formula  space group  system  functional  remark  result
orthorhombic BaGd2Se4  Pnma, orthorhombic  -  r2SCAN+rVV10  -  Ba-projected mean phonon frequency 87 cm⁻¹; Gd-projected mean phonon frequency 104 cm⁻¹; Se-projected mean phonon frequency 132 cm⁻¹
tetragonal LiAgGa2S4  I-42m, tetragonal  -  DFT-r2SCAN  -  frequency of the lowest Γ-point optical mode (negative values denote imaginary frequencies) 60.36 cm⁻¹; one-third of the trace of the high-frequency dielectric tensor 5.333; polarization-averaged long-wavelength refractive index 2.309
Hf3FeNi12  P4/mmm  -  DFT-r2SCAN  -  absolute local spin moment on Fe including SOC 3.32 μB
Sr3Cu2Cd2Sb4  P-3m1  -  r2SCAN+rVV10  -  ⟨V_Bader⟩(Sr) 20.0 Å3; ⟨V_Bader⟩(Cu) 20.4 Å3; ⟨V_Bader⟩(Cd) 23.3 Å3; ⟨V_Bader⟩(Sb) 39.0 Å3
monoclinic HfO2  P21/c, monoclinic  (Ba_Hf–Mg_Hf) defect complex  DFT-r2SCAN  -  Eb (energy cost of separating the pair) for Ba_Hf²⁻ + Mg_Hf²⁻ -> (Ba_Hf–Mg_Hf)⁴⁻ -0.26 eV
orthorhombic NiTa2O6  Pnnm, orthorhombic  -  r2SCAN+U  -  calculated density 8.36 g/cm3
tetragonal Hf3GeO8  I-42m, tetragonal  Ge_Hf center, site 4d at 0 0.5 0.25  r2SCAN with HSE06 band edges  further charges may be stable  transition level (0/2-) above Ev 4.49 eV; transition level (0/2-) below Ec 1.90 eV
tetragonal WOCl4  I4, tetragonal  -  DFT-r2SCAN  -  powder d_eff 7.42 pm/V; d_max for E(2ω) ∥ E(ω) 8.97 pm/V; Miller coefficient 0.239 pm/V